compound	space group	system	theory	remark	result	lab value
rhombohedral Mg₄PtCu₂	#166	-	r²SCAN	-	minimum magnesium–copper bond distance d_min 2.62 Å; minimum magnesium–platinum bond distance d_min 2.72 Å	-
Cr3Al2Ga2	Cmmm	-	PET-OMat-S (machine-learned potential)	-	volume 14.3 Å^3/atom	-
rhombohedral Sc₃VHf₃N₈	#166	-	MACE-MPA-0 (machine-learned potential)	without LO-TO splitting	ω_max(Γ) 627 cm⁻¹	-
tetragonal Rb₂PoBr₂Cl₄	#87	-	r²SCAN+rVV10	-	average Rb Bader charge 0.88 e; average Po Bader charge 1.88 e; average Br Bader charge -0.56 e; average Cl Bader charge -0.63 e	-
rhombohedral Rb₂CdU₃S₈	#160	-	r²SCAN+rVV10	-	average Rb Bader charge 0.85 e; average Cd Bader charge 1.03 e; average U Bader charge 2.11 e; average S Bader charge -1.13 e	-
orthorhombic RaAl₂S₄	#66	-	r²SCAN+rVV10	-	density of states effective mass for electrons 0.88 mₑ; effective density of states for electrons at room temperature 2.1e+19 per cm³; energy separation to the next conduction band 0.09 eV; effective mass of a hole (m*_h) 2.0 mₑ; m*_DOS,h 3.0 mₑ; valence-band effective DOS at room temperature 1.3e+20 per cm³	-
Ti2Pt2Cu	P4/mbm	-	r²SCAN	-	3d-projected local density of states at the Fermi level per eV per titanium atom 0.99; 5d-projected local density of states at the Fermi level per eV per platinum atom 0.22; 3d-projected local density of states at the Fermi level per eV per copper atom 0.15	-
orthorhombic Ag₂AsS₃	#44	-1.5% (100) biaxial strain	r²SCAN	-	frequency of the lowest Γ-point optical mode (negative values denote imaginary frequencies) 38.91 cm⁻¹	-
orthorhombic LaGaO3	Pnma	-	PBE0	-	computed min. direct gap 6.29 eV	band gap 4.4 eV (orthorhombic perovskite)
Cu2PO4	P-1	-	r²SCAN	-	bulk modulus K 85 GPa	-
orthorhombic CdZnSSe	#31	As dopant on a Se site (AsSe), 1 out of 8	mBEEF	doubtful: it includes the strain energy of another functional's geometry	substitution energy E_sub 2.34 eV	-
orthorhombic LaMg₅Rh₂	#71	-	r²SCAN	-	bulk modulus K 61 GPa	-
rhombohedral MgSc₂HfO₆	#148	-	HSE06+BSE	-	binding energy E_b of the lowest-energy direct exciton 0.922 eV; photon energy of the first optically allowed exciton resonance 5.601 eV; index of refraction n at a wavelength of 589 nm accounting for electron-hole attraction 2.068	-
orthorhombic Ag₂MgF₄	#65	-	r²SCAN	-	a-axis electron effective mass 0.52 mₑ; conduction-band effective mass along b 0.53 mₑ; conduction-band effective mass along c 0.58 mₑ	-
half-Heusler CuMgBi	F-43m	at 3 GPa	CHGNet 0.3.0 (machine-learned potential)	-	volume 21.3 Å^3/atom	-
WGe2 on GaAs(001)	-	-	r²SCAN	-	γ_int 1.28 J/m2	-